| Compound | Space group | Theory | Remark | Result |
|---|---|---|---|---|
| MgCdSe2 | P3m1 | r2SCAN and r2SCAN+rVV10 | signs depend on the cell's orientation | ions' part of the Pockels coefficient (r22) 0.62 pm/V; ions' part of the Pockels coefficient (r33) -0.33 pm/V; ions' part of the Pockels coefficient (r13) -0.35 pm/V; ions' part of the Pockels coefficient (r51) -0.24 pm/V |
| Zn2Si2SbAs3 | C2 | r2SCAN meta-GGA | signs depend on the cell's orientation | ions' part of the Pockels coefficient (r32) -0.30 pm/V; ions' part of the Pockels coefficient (r43) -0.37 pm/V; ions' part of the Pockels coefficient (r41) -0.16 pm/V; ions' part of the Pockels coefficient (r52) -0.32 pm/V; ions' part of the Pockels coefficient (r63) -0.31 pm/V; ions' part of the Pockels coefficient (r61) 0.57 pm/V |
| triclinic La2Mo2O9 | P1, #1 | r2SCAN meta-GGA | signs depend on the cell's orientation | ions' part of the Pockels coefficient (r11) -6.32 pm/V; ions' part of the Pockels coefficient (r43) -2.85 pm/V; ions' part of the Pockels coefficient (r31) -2.38 pm/V; ions' part of the Pockels coefficient (r13) 1.81 pm/V; ions' part of the Pockels coefficient (r22) -1.65 pm/V; ions' part of the Pockels coefficient (r42) 1.58 pm/V |
| cubic La3Bi5O12 | I-43m, #217 | r2SCAN meta-GGA | signs depend on the cell's orientation | ions' part of the Pockels coefficient (r41) -2.11 pm/V |
| monoclinic Ca4YO(BO3)3 | Cm, #8 | r2SCAN meta-GGA | signs depend on the cell's orientation | ions' part of the Pockels coefficient (r62) -0.67 pm/V; ions' part of the Pockels coefficient (r33) 0.82 pm/V; ions' part of the Pockels coefficient (r21) -0.28 pm/V; ions' part of the Pockels coefficient (r31) 0.61 pm/V; ions' part of the Pockels coefficient (r42) -0.48 pm/V; ions' part of the Pockels coefficient (r11) 0.68 pm/V |
| rhombohedral ordered Mg0.5Zn0.5TiO3 | R3, #146 | r2SCAN meta-GGA | signs depend on the cell's orientation | ions' part of the Pockels coefficient (r33) -0.96 pm/V; ions' part of the Pockels coefficient (r11) -1.01 pm/V; ions' part of the Pockels coefficient (r41) -0.53 pm/V; ions' part of the Pockels coefficient (r13) 0.36 pm/V; ions' part of the Pockels coefficient (r22) -0.04 pm/V; ions' part of the Pockels coefficient (r51) 0.08 pm/V |
| monoclinic Ag2HgSiSeS3 | Cm, #8 | r2SCAN meta-GGA | signs depend on the cell's orientation | ions' part of the Pockels coefficient (r11) -4.79 pm/V; ions' part of the Pockels coefficient (r42) 5.59 pm/V; ions' part of the Pockels coefficient (r13) -4.34 pm/V; ions' part of the Pockels coefficient (r23) 4.30 pm/V; ions' part of the Pockels coefficient (r51) -3.27 pm/V; ions' part of the Pockels coefficient (r31) -0.50 pm/V |
| trigonal Mg2ZnP2 | P3m1, #156 | r2SCAN meta-GGA | signs depend on the cell's orientation | ions' part of the Pockels coefficient (r22) -0.53 pm/V; ions' part of the Pockels coefficient (r33) 0.47 pm/V; ions' part of the Pockels coefficient (r51) -0.43 pm/V; ions' part of the Pockels coefficient (r13) 0.19 pm/V |
| triclinic Ba(AsF6)2 | P1, #1 | r2SCAN and r2SCAN+rVV10 | signs depend on the cell's orientation | ions' part of the Pockels coefficient (r22) -1.49 pm/V; ions' part of the Pockels coefficient (r12) 1.58 pm/V; ions' part of the Pockels coefficient (r61) 1.36 pm/V; ions' part of the Pockels coefficient (r52) 0.33 pm/V; ions' part of the Pockels coefficient (r41) 0.29 pm/V; ions' part of the Pockels coefficient (r32) 0.15 pm/V |